CuTi₄AgPt₄ [Pmm2]
functional: EAM (force field)
volume of the conventional unit cell: 157.9 Å³
number of atoms in the cell: 10
volume per atom: 15.79 Å³